DFT results

PBEsol+DMFT predicts that AuRhLa2C (P4/mmm, #123) has an electronic specific-heat coefficient γ of 5.310 mJ/(mol K²).
PBEsol+DMFT predicts that Fe5B2Si (I4/mcm) (+1.6% uniaxial strain along [100]) has an electronic specific-heat coefficient γ of 96.48 mJ/(mol K²).
PBEsol+DMFT gives cubic Laves phase Cr2Nb an electronic specific-heat coefficient γ of 11.247 mJ/(mol K²).
PBEsol+DMFT predicts that Cu2Fe5Cr (I4/mmm, #139) has an electronic specific-heat coefficient γ of 97.44 mJ/(mol K²).